Formula, Space group, Method, Remark, Result
V12Ga3C8, P63/mcm, DFT-r2SCAN, -, magnetic moment 0.00 μB per formula unit
orthorhombic BeZrB, Immm, DFT-r2SCAN, -, net moment per formula unit 0.00 μB
monoclinic MnCuCl5, C2/c, r2SCAN+U+rVV10, -, total magnetic moment per formula unit 3.00 μB
trigonal disodium hexafluoroiridate, P-31m, DFT (LDA), other calculations of this phase find no net moment, magnetic moment 1.00 μB per formula unit
TaBS4, I222, r2SCAN+rVV10, -, total spin moment 0.00 μB per formula unit
orthorhombic Cu6Si, Cmcm, DFT-r2SCAN, -, net moment per formula unit 0.00 μB
orthorhombic NiV3Sb4, Pma2, DFT-r2SCAN, -, total spin moment 0.00 μB/formula unit
tetragonal GaDyH4F2, I4/mmm, PBEsol+SOC, another spin order may be lower, total spin moment per formula unit 4.80 μB
orthorhombic ZnPd4As, Pnma, DFT-r2SCAN, -, net magnetic moment 0.00 μB per formula unit
hexagonal YGeB, P-6m2, DFT-r2SCAN, -, total spin moment per formula unit 0.00 μB
CdI2-type TiCl2, P-3m1, r2SCAN+rVV10, in its own antiferromagnetic order, magnetic moment 0.00 μB/formula unit
zinc-blende magnesium telluride, -, HSE06+D3, -, net magnetic moment 0.00 μB per formula unit